HSE06 hybrid DFT gives cubic PtNiSi in F-43m an average DOS within approximately ±0.2 eV of the Fermi level of 0.376 states/eV per atom and a mean Fermi speed of 7.383 10⁵ m/s.

r²SCAN shifted to the HSE06 gap gives keutschite (AgCu2AsS4) a zero-frequency electronic refractive index of 3.12, a high-frequency dielectric constant ε∞ of 9.73, an index of refraction at 589 nm of 3.91, a long-wavelength birefringence of 0.140, a birefringence value (Δn) at λ = 589 nm of 0.346 and a photon energy at which the direct absorption coefficient reaches 1 μm⁻¹ of 1.26 eV.

r²SCAN+rVV10 with independent particles and HSE06's gap, at long wavelengths gives tetragonal SrSn3Te4 in P4/mmm a Δn(ω→0) in the IPA of 0.890 and a zero-frequency IPA refractive index n(0) of 5.24.

PET-MAD-S 1.6 (machine-learned potential) gives orthorhombic K2Ag4BiAs in Pmm2 (remark: without LO-TO splitting) a highest optical phonon frequency at Γ of 163 1/cm.